First-principles data

| Compound | Space group | Functional | Elastic shear modulus [GPa] | Young's modulus [GPa] | Poisson's ratio σ | ρ [g/cm3] | Bulk modulus [GPa] |
|---|---|---|---|---|---|---|---|
| SrYRh6B4 | Pmmm | r2SCAN | 103 | 265 | 0.29 | 8.73 | 207 |